First-principles data

| crystal | symmetry | theory | remark | optical absorption edge at 1 μm⁻¹ (direct transitions only) [eV] | computed absorption onset relative to the band gap [eV] | optical absorption edge at 10 μm⁻¹ (direct transitions only) [eV] | absorption coefficient at 589 nm from direct transitions [per μm] | photovoltaic efficiency limit of a 0.5 μm film from direct optical transitions [%] |
|---|---|---|---|---|---|---|---|---|
| K2Y2US6 | C2/m | r2SCAN+rVV10 shifted to the HSE06 gap | - | 2.80 | 0.05 | 4.54 | 0.00 | 3.7 |
| KAgCO3 | Ibca | r2SCAN shifted to the HSE06 gap | - | 4.72 | 0.93 | 4.91 | 0.00 | 0.0 |
| CaZnCoF6 | P-31c | r2SCAN+U shifted to the HSE06 gap | - | 6.82 | 1.67 | 8.05 | 0.00 | 0.0 |
| monoclinic potassium thallium chromium bromide (K3Tl3CrBr8) | No. 12 | r2SCAN+U+rVV10 shifted to the HSE06 gap | - | 2.96 | 0.09 | 5.99 | 0.00 | 1.4 |
| ZrSnF6 | P2/c | r2SCAN+rVV10 shifted to the HSE06 gap | - | 5.03 | 0.00 | 5.34 | 0.00 | 0.0 |
| monoclinic C2H12Br4HgN6 | No. 15 | r2SCAN+rVV10 shifted to the HSE06 gap | - | 4.07 | 0.04 | 4.31 | 0.00 | 0.0 |
| orthorhombic rubidium lead yttrium fluoride (RbPb2YF8) | No. 47 | r2SCAN shifted to the HSE06 gap | - | 6.21 | 0.52 | 6.44 | 0.00 | 0.0 |
| Sr6CdSn(BO3)6 | R-3 | r2SCAN shifted to the HSE06 gap | - | 6.22 | 0.65 | 6.94 | 0.00 | 0.0 |
| Tl2SrBe2F8 | C2 | r2SCAN+rVV10 shifted to the HSE06 gap | - | 6.01 | 0.24 | 6.02 | 0.00 | 0.0 |
| hexagonal Cs3SbF8 | No. 186 | r2SCAN shifted to the HSE06 gap | - | 5.32 | 0.25 | 7.73 | 0.00 | 0.0 |
| rhombohedral potassium sodium bromide (K5Na3Br8) | No. 166 | r2SCAN+rVV10 shifted to the HSE06 gap | - | 5.52 | 0.01 | 6.26 | 0.00 | 0.0 |
| KNaReCl6 | P-31c | r2SCAN+rVV10 shifted to the HSE06 gap | - | 3.26 | 0.12 | 4.89 | 0.00 | 1.5 |
| monoclinic thallium cadmium chloride (Tl2Cd3Cl8) | No. 12 | r2SCAN+rVV10 shifted to the HSE06 gap | - | 4.66 | 0.13 | 5.06 | 0.00 | 0.0 |
| tetragonal strontium calcium chromium oxide (SrCaCr2O8) | No. 119 | r2SCAN shifted to the HSE06 gap | - | 3.98 | 0.19 | 4.30 | 0.00 | 0.0 |
| Li3NbO4 | P2/c | r2SCAN shifted to the HSE06 gap | - | 5.71 | 0.22 | 5.86 | 0.00 | 0.0 |
| monoclinic MoTbO4Cl | No. 12 | r2SCAN shifted to the HSE06 gap | 4f levels left out | 4.46 | 0.63 | 5.08 | 0.00 | 0.0 |
| monoclinic C12H12CuN4O4 | No. 15 | r2SCAN+rVV10 shifted to the HSE06 gap | - | 3.09 | 0.00 | 4.91 | 0.00 | 3.0 |
| triclinic C19H16N2O2S | No. 2 | r2SCAN+rVV10 shifted to the HSE06 gap | - | 2.89 | 0.03 | 3.07 | 0.00 | 5.8 |
| apatite-type Ba5P3O12F | - | r2SCAN shifted to the HSE06 gap | - | 7.59 | 0.68 | 7.77 | 0.00 | 0.0 |
| monoclinic europium zirconium fluoride (EuZrF7) | No. 4 | r2SCAN shifted to the HSE06 gap | - | 5.12 | 0.01 | 11.10 | 0.00 | 0.0 |
| K2Ta4O11 | R-3c | r2SCAN shifted to the HSE06 gap | - | 5.06 | 0.17 | 5.25 | 0.00 | 0.0 |
| rhombohedral tin vanadium chloride (SnV3Cl8) | No. 166 | r2SCAN+U+rVV10 shifted to the HSE06 gap | - | 3.75 | 0.37 | 4.34 | 0.00 | 0.9 |
| orthorhombic copper cadmium neptunium oxide (CuCdNp2O8) | No. 65 | r2SCAN shifted to the HSE06 gap | - | 3.58 | 0.61 | 3.83 | 0.00 | 1.2 |
| trigonal lithium radium copper fluoride (LiRaCuF6) | No. 149 | r2SCAN shifted to the HSE06 gap | - | 4.14 | 0.06 | 4.62 | 0.00 | 0.0 |
| triclinic NaPTeO5 | No. 2 | r2SCAN shifted to the HSE06 gap | - | 5.19 | 0.11 | 5.56 | 0.00 | 0.0 |
| orthorhombic Rb4I3Br | No. 65 | r2SCAN+rVV10 shifted to the HSE06 gap | - | 4.93 | 0.06 | 5.89 | 0.00 | 0.0 |
| rhombohedral TlNa2SbBr6 | No. 146 | r2SCAN+rVV10 shifted to the HSE06 gap | - | 3.30 | 0.07 | 3.54 | 0.00 | 2.2 |
| monoclinic BiSrO2F | No. 11 | r2SCAN shifted to the HSE06 gap | - | 4.26 | 0.50 | 4.30 | 0.00 | 0.0 |
| orthorhombic K2TeOF4 | No. 63 | r2SCAN shifted to the HSE06 gap | - | 6.58 | 0.12 | 6.73 | 0.00 | 0.0 |
| tetragonal sodium thulium molybdenum oxide (NaTmMo2O8) | No. 82 | r2SCAN shifted to the HSE06 gap | 4f levels left out | 4.65 | 0.10 | 5.09 | 0.00 | 0.0 |
| monoclinic Ba2CoB2O6 | No. 12 | r2SCAN+U shifted to the HSE06 gap | - | 5.21 | 0.57 | 6.24 | 0.00 | 0.0 |
| monoclinic rubidium potassium thallium iodide (RbKTl2I4) | No. 10 | r2SCAN+rVV10 shifted to the HSE06 gap | - | 4.03 | 0.27 | 4.51 | 0.00 | 0.1 |